NaLiMg2I6 (space group Cm) | PBEsol | volume of the conventional unit cell (20 atoms) 724.7 Å³
strontium calcium oxide (SrCaO2) (space group R-3m, #166) | rigid-ion Morse (force field) | volume of the conventional unit cell (hexagonal axes) 182.4 Å³ | number of formula units Z 3
Ga4As3Sb (space group R3m) | GFN1-xTB (tight binding) | volume of the conventional unit cell (hexagonal axes) 607.5 Å³ | number of atoms in the cell 24
copper zinc aluminum telluride (Cu2Zn2Al4Te9) (space group C2, #5) | r²SCAN+rVV10 | volume of the conventional unit cell (Z = 2) 971.4 Å³
intermetallic V6Cr4MoIn (space group Immm, #71) | r2SCAN | volume of the conventional unit cell 320.2 Å³ | number of atoms in the cell 24 | volume per atom 13.34 Å³
NaBSe2 (space group P3m1, #156) | LDA | volume of the conventional unit cell 80.08 Å³ | number of atoms in the cell 4
Ba5Se2S2Te (space group Immm, #71) | PBEsol | volume of the conventional unit cell 701.9 Å³ | number of formula units Z 2
nickel silicide (Ni2Si3) (space group P63/mmc, #194) | PET-OMat-S (machine-learned potential) | volume of the conventional unit cell 131.0 Å³ | number of formula units Z 2
iron cobalt arsenide (Fe3Co2As4) (space group P42/m, #84) | r2SCAN | volume of the conventional unit cell 264.8 Å³ | number of atoms in the cell 18
wurtzite lithium chloride | r2SCAN | volume of the conventional unit cell 81.76 Å³ | number of formula units Z 2
cubic zinc(II) selenide | PBE+U | volume of the conventional unit cell 185.3 Å³ | number of atoms in the cell 8
magnesium copper sulfide (MgCuS2) (space group P3m1, #156) | PET-MAD-S 1.6 (machine-learned potential) | volume of the conventional unit cell (4 atoms) 80.15 Å³
Cs2TlFeF6 (space group Fm-3m) | r²SCAN+U | volume of the conventional unit cell (Z = 4) 785.2 Å³
intermetallic Fe4PdNi5 (space group Pmmm, #47) | EAM (force field) | volume of the conventional unit cell (Z = 1) 116.9 Å³
SiGe3N4O2 (space group P1, #1) | SevenNet-0 (machine-learned potential) | volume of the conventional unit cell (10 atoms) 137.2 Å³ | volume per atom 13.72 Å³
intermetallic Zn8AgAu (space group P2/m, #10) | r2SCAN | volume of the conventional unit cell (Z = 1) 150.4 Å³